r²SCAN+D4 gives the (010) surface of LuSeO3Cl (Pnma) (10.2 Å film) a surface ionization energy of 7.5 eV.
HSE06 gives the (001) surface of La2SiO5 (C2/c) (ending in La over O, from the bulk band edges) a surface ionization energy of 5.7 eV.
HSE06 gives a (101)-oriented Rb2SnTe5 surface (I4/mcm) (top layer half a plane of RbTe, then Te, from the bulk band edges) a surface ionization energy of 4.5 eV.
r²SCAN+rVV10 predicts that a (010)-oriented KAg2NbSe4 surface (Ama2) has a surface ionization energy of 5.2 eV.
In experiments on PbS (Fm-3m), the surface ionisation energy is 5 eV (photoemission threshold). HSE06 gives the (100) surface of PbS (Pnma) (ending in S over Pb, from the bulk band edges) a surface ionization energy of 5.2 eV.
r2SCAN gives the (3-2-12) surface of Sr6YGa(BO3)6 (R-3) a surface ionization energy of 5.3 eV.
LAK gives a (010)-oriented GaAl4P4As surface (Cm) (film thickness 3.9 Å) a surface ionization energy of 6.2 eV.
HSE06 predicts that the (201) surface of Mg3ZnO4 (Cmmm) (ending in Mg3ZnO4 over Mg3ZnO4, from the bulk band edges) has a surface ionization energy of 6.1 eV.